Computed values

Calculations on K vacancy in KCu3Te2 (C2/m) (in the growth that favours it most) with r2SCAN with HSE06 band edges yield a formation energy with Fermi level at valence band top (charge 0) of 0.03 eV and a formation energy with Fermi level at valence band top (charge -1) of 0.07 eV.

With r²SCAN, we obtain for Cu2Pt5Ta (I4/mmm) a mean Bader basin volume (Ta) of 11.5 Å³, a mean Bader basin volume (Pt) of 16.8 Å³ and a mean Bader basin volume (Cu) of 10.4 Å³.

Calculations on Ni5Mg2Si4 (Fmmm) with r²SCAN yield an interband ε2 (0.5 eV) of 66, an interband ε2 (0.75 eV) of 55, an interband ε2 (1 eV) of 34, an interband ε2 (1.25 eV) of 20, an interband ε2 (1.5 eV) of 19 and an interband ε2 (2 eV) of 15.

Calculations on a Br atom occupying a Se lattice site in AsSe2 (C2) (Wyckoff 4c, x = 0.17, y = 0.79, z = 0.85, in the chemical potential limit that most favors the defect) with r2SCAN+rVV10 with HSE06 band edges yield a formation energy with Fermi level in mid gap of 1.34 eV.